{"compound": "S2 Se1 Te2 Zn5", "space_group": "#12", "method": "DFT-PBEsol", "volume of the unit cell [Å³]": 385.2, "number of atoms in the cell": 20}
{"compound": "SrAuBi", "space_group": "P63mc", "method": "DFT (r2SCAN)", "unit cell volume (12 atoms) [Å³]": 368.2}
{"compound": "As1 S1 Zr1", "space_group": "#71", "method": "DFT (r2SCAN)", "unit cell volume (12 atoms) [Å³]": 232.3}
{"compound": "Ni20Ga3B6", "space_group": "Fm-3m", "method": "DFT (r2SCAN)", "cell volume (Z = 4) [Å³]": 1123}
{"compound": "Ge3 Se2 Te1", "space_group": "#8", "method": "r²SCAN+rVV10", "unit-cell volume [Å³]": 295.3, "number of atoms in the cell": 12}
{"compound": "F3 Fe1 Fr1", "space_group": "#40", "method": "r²SCAN+U", "conventional cell volume (40 atoms) [Å³]": 698.0}
{"compound": "Cs1 Sb1 Se2", "space_group": "#14", "method": "RPBE", "unit cell volume [Å³]": 701.0, "number of atoms in the cell": 16}
{"compound": "Ag1 Cu1 In2 S4", "space_group": "#82", "method": "r²SCANh", "unit cell volume (16 atoms) [Å³]": 364.8}
{"compound": "Ti2AlC MAX phase", "space_group": "P63/mmc", "method": "DFT-PBE", "unit cell volume [Å³]": 111.8, "number of formula units Z": 2, "volume per atom [Å³]": 13.97}
{"compound": "Ni1 Pt1 Ta5 Ti1", "space_group": "#25", "method": "HSE12s", "cell volume (8 atoms) [Å³]": 131.5}
{"compound": "Ru1 Ta4 W1", "space_group": "#123", "method": "DFT-PBEsol", "unit cell volume [Å³]": 99.06, "number of formula units Z": 1}
{"compound": "Sr2SnH8", "space_group": "C2/m", "method": "DFT-PBEsol", "unit cell volume [Å³]": 313.8, "number of formula units Z": 2}